KAgMgF4 (I4mm) by r²SCAN → unit cell volume (14 atoms) 193.6 Å³, volume per atom 13.83 Å³
Ba2CuAgCd2S5 (No. 8) by PET-OMAD-S+D3(BJ) (machine-learned potential) → unit cell volume (Z = 2) 474.7 Å³, volume per atom 21.58 Å³
VMnC (I-4m2) by MACE-MPA-0 (machine-learned potential) → unit cell volume (Z = 4) 125.0 Å³
PdNiSn2 (No. 26) by SevenNet-l3i5 (machine-learned potential) → unit cell volume 147.7 Å³, number of formula units Z 2
AgNa2YCl6 (No. 146) by r²SCAN → unit cell volume (hexagonal axes) 768.5 Å³, number of atoms in the cell 30
Ga2SbP (No. 115) by optB88-vdW → unit cell volume 102.4 Å³, number of formula units Z 1, volume per atom 25.61 Å³
TaAgPdCu (No. 129) by MACE-MPA-0 (machine-learned potential) → unit cell volume 125.4 Å³, number of atoms in the cell 8
Y4GaN5 (No. 12) by PET-OMat-S (machine-learned potential) → unit cell volume 278.1 Å³, number of formula units Z 2